When chalcopyrite GaCuS2 (space group I-42d) is calculated with AMSET without the carriers' screening of phonons (r2SCAN's bands fitted to HSE06's, with spin-orbit coupling), the Fröhlich scattering fraction for electrons in the impurity-free crystal at 600 K is 93 %, the n-type power factor anisotropy at 600 K (AMSET, best-axis peak over worst-axis value at the same doping) is 1.0, the AMSET-calculated best-axis power factor (PF) at 600 K, maximized over electron concentration is 6.2 μW/(cm K²), the electron conductivity σ_n at 600 K (10¹⁹ electrons/cm³, AMSET) is 163 S/cm and the AMSET-calculated mobility at 600 K for an electron concentration of 10¹⁹ cm⁻³ is 101 cm2/V·s.